Computed values

Q: What does HSE06, with a core hole and no reference give for Al1 Nb3 O9 (space group No. 26)?
A: The mean O 1s binding energy with a core hole in HSE06 is 526.56 eV.